DFT results

[r²SCAN+U] CrO₆V₂ [Pc]: unit cell volume (18 atoms) = 168.1 Å³
[vdW-DF-cx] Hf₂Te₆Ti [P3̄m1]: conventional cell volume = 257.2 Å³, number of formula units Z = 1
[r²SCAN+rVV10] zinc blende SiSn: cell volume = 215.8 Å³, number of formula units Z = 4
[r²SCAN] STe₃Zn₄ [Amm2]: conventional cell volume (16 atoms) = 419.2 Å³
[PBEsol+U] Pb4ZnS5 [I-4m2]: unit cell volume (20 atoms) = 610.5 Å³
[GGA-PBEsol] Ge₃P₂Pd [P1]: volume of the unit cell (Z = 2) = 220.7 Å³, volume per atom = 18.39 Å³
[HSE] YGaF6 [Fm-3m]: unit cell volume = 536.6 Å³, number of formula units Z = 4
[r²SCAN+U] tungsten pentoxide (W₂O₅) [C2/c]: cell volume = 329.6 Å³, number of atoms in the cell = 28